First-principles data

Crystal & Symmetry & Functional & Density of states at the Fermi level [per eV per atom] \\
\hline
monoclinic RuCu₂Zn₈ & C2/m & r2SCAN & 0.26 \\
tetragonal CaCo₄Ge₆ & I-42m & r2SCAN & 0.33 \\
Ba7Tl3O2 & Cmmm & r2SCAN & 0.53 \\
tetragonal Pt₄In & I4/m & r2SCAN & 0.87 \\
NaMnUSe4 & Imma & r2SCAN+rVV10 & 0.40 \\
BaRh3GeB & Cmcm & r2SCAN & 0.33 \\
Mg4AuZn3 & R-3m & r2SCAN & 0.29 \\
monoclinic HfTi₂Co₄As₄ & Pm & r2SCAN & 0.41 \\
cubic Pt₃Bi₂S₂ & I2₁3 & r2SCAN & 0.19 \\
CuAu6Sn & P4/mmm & r2SCAN & 0.34 \\
monoclinic NiAu₆Zn₂ & C2/m & r2SCAN & 0.30 \\
orthorhombic PuWB₄ & Pbam & r2SCAN & 0.39 \\
orthorhombic LaPdPtZn₂ & Imm2 & r2SCAN & 0.48 \\
monoclinic Ba₃Pd₄In₂ & C2/m & r2SCAN & 0.47 \\
Sc2Rh3Al9 & C2/c & r2SCAN & 0.34 \\
Ca3In2Ge3 & Cmcm & r2SCAN & 0.27 \\
WRh3Zn2 & P4/mmm & r2SCAN & 0.55 \\
monoclinic V₂IrGe & P2₁/m & r2SCAN & 0.58 \\
orthorhombic YFe₅Al₇ & Imm2 & r2SCAN & 0.39 \\
monoclinic Hf₂V₄Si₃C₃ & C2/c & r2SCAN & 0.56 \\
orthorhombic Ni₃Si₂ & Fdd2 & r2SCAN & 0.29 \\
tetragonal Ca₃Mg & P4/mmm & r2SCAN & 1.02 \\
monoclinic Ca₂Pt₂Cu & C2/c & r2SCAN & 0.32 \\
LaYAgAu & Amm2 & r2SCAN & 0.70 \\